Simulation summary

Y-Ru-Zn-Cd compound Y6Ru4ZnCd (space group P4/mmm) | PET-MAD-S 1.6 (machine-learned potential) | volume of the conventional unit cell 506.3 Å³ | number of formula units Z 2
Al2MoO6 (space group P42/mnm) | r²SCAN | volume of the conventional unit cell (Z = 2) 172.6 Å³ | volume per atom 9.590 Å³
C6F4I2 (space group P2_1/c) | rVV10 | volume of the conventional unit cell (24 atoms) 412.7 Å³
Mg-Zr-Ni compound MgZrNi2 (space group Amm2) | r²SCAN | volume of the conventional unit cell 126.8 Å³ | number of atoms in the cell 8
trigonal kalsilite (AlKSiO4) | r²SCAN | volume of the conventional unit cell 201.3 Å³ | number of atoms in the cell 14
rhombohedral antimony | LDA | volume of the conventional unit cell (hexagonal axes) 178.2 Å³ | number of atoms in the cell 6
Ta2Nb2AsBi3 (space group Pmm2) | PBEsol | volume of the conventional unit cell (8 atoms) 168.9 Å³ | volume per atom 21.12 Å³
Ti4NbN5 (titanium niobium nitride) (space group I4/mmm) | r²SCAN | volume of the conventional unit cell (20 atoms) 196.0 Å³ | volume per atom 9.802 Å³
Sr-Ca-Zn-Ga compound SrCa3Zn6Ga2 (space group R3m) | PET-OMat-S (machine-learned potential) | volume of the conventional unit cell (hexagonal axes) 770.8 Å³ | number of formula units Z 3 | volume per atom 21.41 Å³
Ag2ZnAlTe4 (space group C2) | PET-OMat-S (machine-learned potential) | volume of the conventional unit cell (Z = 2) 495.7 Å³
Al6AsP5 (space group Cm) | PBEsol | volume of the conventional unit cell (Z = 2) 500.4 Å³
K3Ag3AsP (space group R3m) | r²SCAN+D4 | volume of the conventional unit cell (hexagonal axes, Z = 3) 637.7 Å³
CaSe2 (calcium selenide) (space group C2/c) | r²SCAN-L | volume of the conventional unit cell 309.7 Å³ | number of atoms in the cell 12
MgZnAsI (space group P3m1) | r²SCAN | volume of the conventional unit cell (4 atoms) 99.68 Å³ | volume per atom 24.92 Å³
LaW2Si2C (space group P4/mmm) | PET-OMAD-S (machine-learned potential) | volume of the conventional unit cell 96.60 Å³ | number of atoms in the cell 6
AlGaPSb (space group Pm) | PBEsol | volume of the conventional unit cell (8 atoms) 193.8 Å³ | volume per atom 24.23 Å³
GeSc2Te4 (space group R3m) | r²SCAN+rVV10 | volume of the conventional unit cell (hexagonal axes, 21 atoms) 617.6 Å³
LiNi2Si3 (space group I41/amd) | PBE | volume of the conventional unit cell 280.1 Å³ | number of atoms in the cell 24
Ni-Fe-Cu compound Ni3Fe4Cu (space group Cmmm) | PBEsol | volume of the conventional unit cell 174.3 Å³ | number of formula units Z 2 | volume per atom 10.89 Å³
NiSnGe (space group F-43m) | r²SCAN | volume of the conventional unit cell (Z = 4) 212.5 Å³
AgInZnSiTe4 (space group I-4) | PBEsol | volume of the conventional unit cell (Z = 2) 516.3 Å³
BePb2STe2 (space group I4/mmm) | SevenNet-0 (machine-learned potential) | volume of the conventional unit cell 369.3 Å³ | number of formula units Z 2 | volume per atom 30.78 Å³
Nd3TaO7 (space group C2221) | r²SCAN | volume of the conventional unit cell (Z = 4) 646.8 Å³ | volume per atom 14.70 Å³
Cd3Se2Te (space group P-3m1) | PBE | volume of the conventional unit cell 151.9 Å³ | number of formula units Z 1 | volume per atom 25.32 Å³